compound; space group; functional; result
ZnIn6Bi; C2/m; r2SCAN meta-GGA; unit cell volume (Z = 2) 418.2 Å³
Ca₃LaAs₃; R3c, #161; r2SCAN meta-GGA; unit cell volume (hexagonal axes, 42 atoms) 1112 Å³
Cs₂TlScF₆; P2₁/c, #14; r2SCAN meta-GGA; "unit cell volume 410.8 Å³; number of formula units Z 2"
Mn3GaN; Pm-3m; MACE-MPA-0 (machine-learned potential); "unit cell volume 55.01 Å³; number of formula units Z 1"
Al3Ir; P63/mmc; DFT-LDA; unit cell volume (8 atoms) 112.5 Å³
HfZrO4; P21; DFT (PBE); unit cell volume (12 atoms) 142.5 Å³
monoclinic LaPt₂Ge₂; P2₁/c, #14; r2SCAN meta-GGA; "unit cell volume 390.4 Å³; number of atoms in the cell 20"
MgZn3O4; Pm-3m; HSE06 hybrid DFT; "unit cell volume 77.20 Å³; number of formula units Z 1; volume per atom 9.650 Å³"
Lu₂SbO₂; I4/mmm, #139; DFT (PBEsol); unit cell volume (Z = 2) 179.8 Å³
HgZnS₂; Pmc2₁, #26; r2SCAN+D3(BJ)-ATM; "unit cell volume 178.3 Å³; number of formula units Z 2"
Zr₂FePd; P4/mmm, #123; r2SCAN meta-GGA; "unit cell volume 70.28 Å³; number of formula units Z 1; volume per atom 17.57 Å³"
Ca₂In; Pnma, #62; r2SCAN meta-GGA; "unit cell volume 385.4 Å³; number of formula units Z 4; volume per atom 32.12 Å³"
PbBiO₄; Cmmm, #65; r2SCAN meta-GGA; unit cell volume (Z = 2) 176.6 Å³
Zn₂Ni₂O₅; Cm, #8; r2SCAN+U; unit cell volume (Z = 16) 1418 Å³
CsAsTe2; R3m; PET-MAD-S 1.6+D3(BJ) (machine-learned potential); unit cell volume (hexagonal axes, 12 atoms) 418.9 Å³
Cr2IrB2; Cmcm; r2SCAN meta-GGA; unit cell volume (Z = 8) 397.6 Å³